Q: What does DFT-PBEsol give for ReN2 [P21/c]?
A: The unit-cell volume (Z = 4) is 106.2 Å³.

Q: What does r2SCAN+D3(BJ)-ATM give for ZrBi2ZnO6 [R3]?
A: The volume of the unit cell (hexagonal axes, 30 atoms) is 409.1 Å³.

Task: estimate the DFT-HSE06 result for GaInPSb [P2221].
Answer: unit-cell volume 217.4 Å³, number of atoms in the cell 8 and volume per atom 27.17 Å³

Task: estimate the DFT-r2SCAN result for Ir8CuAg [P4/m].
Answer: unit-cell volume (10 atoms) 142.1 Å³